Niobium replacing zirconium in Ba2Zr7O16 (barium zirconium oxide) (R-3) (Wyckoff site 3a, x = 0, y = 0, z = 0) was studied in DD-RSH-CAM, where its charge-state transition level (0/+1) referenced to the VBM equals 4.78 eV, its charge-state transition level (0/+1) under the CBM equals 1.71 eV, its charge-state transition level (-1/0) referenced to the VBM equals 5.30 eV, its charge-state transition level (-1/0) under the CBM equals 1.19 eV, its charge-state transition level (-2/-1) referenced to the VBM equals 6.00 eV and its charge-state transition level (-2/-1) under the CBM equals 0.49 eV.
Ag4Au4Ga intermetallic (I4/mmm) was studied in r2SCAN meta-GGA, where its average Bader charge of Ag equals 0.14 e, its average Bader charge of Au equals -0.27 e and its average Bader charge of Ga equals 0.51 e.
Within r2SCAN meta-GGA, ZnCdN12 (zinc cadmium nitride) (P1) (remark: without LO-TO splitting) is found to have a top zone-centre optical mode of 2225 cm⁻¹.
Within r²SCAN+rVV10, AuAsSe (Pca21) (at 300 kelvin) is found to have a κ_lat of 8.1 W/m-K, a lattice thermal conductivity κ_pure of isotopically pure material of 8.2 W/m-K, a phonon thermal conductivity κph in grains of size 100 nm of 4.5 W/m-K, a thermal diffusivity α (lattice only) of 4.8 mm²/s, an isochoric volumetric heat capacity of 1.69 MJ/(m³ K) and a heat-capacity-weighted anharmonic phonon linewidth as a percentage of frequency of 0.71.
Within r²SCAN+rVV10, a (1 1 1) slab of BaCuTaS4 (barium copper tantalum sulfide) (P21/m) (CuS termination above S and S) is found to have a theoretical band gap at the surface of 1.49 eV.
Ba4ZrV3O12 (barium zirconium vanadium oxide) (C2) was studied in r²SCAN+U, where its Bader volume averaged over Ba sites equals 22.2 Å^3, its Bader volume averaged over Zr sites equals 10.0 Å^3, its Bader volume averaged over V sites equals 6.8 Å^3 and its Bader volume averaged over O sites equals 13.0 Å^3.
the AgYTeS(0001) surface (R-3m) (S termination above Y, from the bulk band edges) was studied in r²SCAN+rVV10, where its surface EA equals 3.94 eV.
Zr3Bi2As (Cmcm) (on the lattice of Zr3Bi2Sb) was studied in HSEsol, where its electronic density of states near the Fermi level (within about 0.4 eV) equals 0.448 states/eV per atom.
Within DFT (PBEsol), SrOF (C2/m) (on the lattice of CaOF) (remark: without LO-TO splitting) is found to have a top zone-centre optical mode of 979 cm⁻¹.
Within r2SCAN meta-GGA, VPd5 intermetallic (I41/amd) is found to have a D_calc of 11.00 g/cm³, an energy relative to competing phases of -7 meV per atom, a cohesive energy per atom of 4.42 eV/atom and a total DOS at the Fermi energy of 0.99 per eV per atom.
TaBaAsO6 (P312) was studied in r2SCAN meta-GGA, where its B0 equals 106 GPa.
Within r2SCAN meta-GGA, AlGaB3N5 (R3m) (biaxially strained by +1.5% in the (0001) plane, cell otherwise fixed) (remark: without LO-TO splitting) is found to have a top zone-centre optical mode of 1222 cm⁻¹.